According to r²SCAN, Lu2RhIr in Fm-3m, no. 225 has a first-neighbor distance r(Lu–Ir) of 2.89 Å and a first-neighbor distance r(Lu–Rh) of 2.89 Å. At the r²SCAN+rVV10 level, Rb3Sm3US8 in R-3m, no. 166 shows a first-neighbor distance r(U–S) of 2.73 Å, a first-neighbor distance r(Sm–S) of 2.81 Å and a first-neighbor distance r(Rb–S) of 3.33 Å. At the r²SCAN level, TaMoFe4 in P-3m1, no. 164 shows a closest Fe–Fe contact distance of 2.38 Å, a first-neighbor distance r(Mo–Fe) of 2.74 Å and a first-neighbor distance r(Ta–Fe) of 2.80 Å. According to r²SCAN, CsIn3 in I-4m2, no. 119 has a closest In–In contact distance of 2.80 Å, a first-neighbor distance r(Cs–In) of 4.02 Å and a closest Cs–Cs contact distance of 4.16 Å. At the r²SCAN+rVV10 level, C12H22O2 in P21, no. 4 shows a first-neighbor distance r(H–O) of 0.98 Å, a first-neighbor distance r(C–H) of 1.09 Å and a closest C–C contact distance of 1.34 Å. At the r²SCAN+rVV10 level, K2SnI2Br2 in C2/m, no. 12 shows a first-neighbor distance r(Sn–Br) of 2.91 Å, a first-neighbor distance r(K–Br) of 3.17 Å and a first-neighbor distance r(Sn–I) of 3.21 Å. At the r²SCAN level, ordered FeTe1.5Se0.5 in Pm, no. 6 shows a first-neighbor distance r(Fe–Se) of 2.60 Å and a first-neighbor distance r(Fe–Te) of 2.64 Å. According to r²SCAN+rVV10, PbC4NH5S2 in P-1, no. 2 has a first-neighbor distance r(N–H) of 1.02 Å, a first-neighbor distance r(H–C) of 1.09 Å, a closest C–C contact distance of 1.40 Å, a first-neighbor distance r(C–S) of 1.76 Å and a first-neighbor distance r(Pb–S) of 2.68 Å. According to r²SCAN, SrMnNiGe2 in I-4m2, no. 119 has a first-neighbor distance r(Mn–Ge) of 2.45 Å, a first-neighbor distance r(Ni–Ge) of 2.45 Å and a first-neighbor distance r(Sr–Ge) of 3.28 Å. According to r²SCAN, Sc2Ni in Pnma, no. 62 has a first-neighbor distance r(Sc–Ni) of 2.51 Å. According to r²SCAN, CsCu3Sc2S5 in Cmcm, no. 63 has a first-neighbor distance r(Cu–S) of 2.24 Å, a first-neighbor distance r(Sc–S) of 2.57 Å and a first-neighbor distance r(Cs–S) of 3.32 Å. According to r²SCAN+rVV10, In4SnTe7 in Pmn21, no. 31 has a first-neighbor distance r(In–Te) of 2.74 Å and a first-neighbor distance r(Sn–Te) of 2.95 Å. According to r²SCAN, NiIr in Pmmn, no. 59 has a first-neighbor distance r(Ni–Ir) of 2.56 Å. At the r²SCAN level, EuHfP2 in R-3m shows a first-neighbor distance r(Hf–P) of 2.66 Å and a first-neighbor distance r(Eu–P) of 2.90 Å. According to r²SCAN, ErWB4 in Pbam, no. 55 has a closest B–B contact distance of 1.76 Å, a first-neighbor distance r(W–B) of 2.35 Å and a first-neighbor distance r(Er–B) of 2.65 Å. According to r²SCAN+rVV10, C4H4Br4O4Pb3 in Pbcn, no. 60 has a first-neighbor distance r(H–C) of 1.09 Å, a first-neighbor distance r(C–O) of 1.26 Å, a first-neighbor distance r(Pb–O) of 2.53 Å and a first-neighbor distance r(H–Br) of 2.74 Å. According to r²SCAN, Hf2Co6B in P4/mmm, no. 123 has a first-neighbor distance r(Co–B) of 1.91 Å, a closest Co–Co contact distance of 2.56 Å and a first-neighbor distance r(Hf–Co) of 2.59 Å. According to r²SCAN+U+rVV10, C4H6MnO5 in Pna21, no. 33 has a first-neighbor distance r(H–O) of 0.98 Å, a first-neighbor distance r(H–C) of 1.09 Å, a first-neighbor distance r(C–O) of 1.25 Å and a first-neighbor distance r(Mn–O) of 2.11 Å. At the r²SCAN level, Rb2BaZn3F12 in R-3m shows a first-neighbor distance r(Zn–F) of 1.87 Å, a first-neighbor distance r(Ba–F) of 2.69 Å and a first-neighbor distance r(Rb–F) of 2.74 Å. At the r²SCAN+U level, Np2PuO6 in Immm, no. 71 shows a first-neighbor distance r(Pu–O) of 2.34 Å and a first-neighbor distance r(Np–O) of 2.35 Å. At the r²SCAN+U level, Cd2MnPuO6 in R-3, no. 148 shows a first-neighbor distance r(Mn–O) of 1.93 Å, a first-neighbor distance r(Cd–O) of 2.19 Å and a first-neighbor distance r(Pu–O) of 2.21 Å. According to r²SCAN, SrGaGe2 in P-3m1, no. 164 has a first-neighbor distance r(Ga–Ge) of 2.52 Å, a closest Ge–Ge contact distance of 2.62 Å and a first-neighbor distance r(Sr–Ge) of 3.17 Å. At the r²SCAN+rVV10 level, KSr2NpBr8 in P2/m, no. 10 shows a first-neighbor distance r(Np–Br) of 2.88 Å, a first-neighbor distance r(Sr–Br) of 2.98 Å and a first-neighbor distance r(K–Br) of 3.12 Å. At the r²SCAN+rVV10 level, FrK2Ag3Bi2 in R-3m, no. 166 shows a first-neighbor distance r(Ag–Bi) of 2.79 Å, a first-neighbor distance r(K–Bi) of 3.63 Å and a first-neighbor distance r(Fr–Bi) of 4.04 Å.